Compound; Symmetry; Case; Functional; Remark; Result
HfZr2SSe3Te2; Cm; -; HSE06+D3(BJ); -; calculated band-gap energy 0.35 eV
Ba3AuO; C2/m; -; r²SCAN+rVV10; -; ρ × λ (worst axis) 59.9 ×10⁻¹⁶ Ω m²
Co2Pt2Ni3Al7; P4/mmm; (001) plane strained biaxially by +2%; DFT-PBEsol; -; out-of-plane strain normal to (001) -3.194 %
CaBe13; Fm-3c; -; DFT-r2SCAN; -; formation energy per atom -0.10 eV per atom
ScAlTeO6; P-31c; Mg replacing Sc (Mg_{Sc}); r²SCAN with HSE06 band edges; further charges may be stable; "ZPL position for electron capture by a center of charge 0 4.01 eV; Franck–Condon relaxation energy on electron trapping by the 0 charge state 1.25 eV; mean phonon energy of the q → q − 1 electron-capture transition with q = 0 65 meV; Huang–Rhys factor (lower bound) for electron capture in the 0 charge state 19.1; configuration-coordinate crossing-point barrier for electron capture by the 0 charge state 1.51 eV; emission peak energy for radiative electron capture in charge state 0 2.75 eV"
C5H7NO5S; P21/c; -; r²SCAN+rVV10; -; "size of the S NMR quadrupolar coupling CQ 15.1 MHz; highest pure quadrupole resonance frequency of sulfur 7.60 MHz"
EuGd2S4; I-42d; -; DFT-r2SCAN; -; "shear modulus 40 GPa; Young's modulus 101 GPa"
Y2SiTe; R-3m; -; r²SCAN+rVV10; -; "real permittivity ε′ at 633 nm 5.4; imaginary part of the dielectric function at 633 nm 11"